Simulation summary

r2SCAN+U, at the ground state's structure run on Ba2LuZrHO5 in I4mm, tetragonal finished: estimated energy separation from the Ce³⁺ 5d state to the conduction band minimum = 0.29 eV
r2SCAN+U, at the ground state's structure run on KLuO2 in R-3m, rhombohedral finished: estimated energy separation from the Ce³⁺ 5d state to the conduction band minimum = 0.62 eV